| crystal | space group | theory | calculated least direct gap [eV] |
|---|---|---|---|
| monoclinic Ca₅VO₆ | C2/m, #12 | HSE | 3.16 |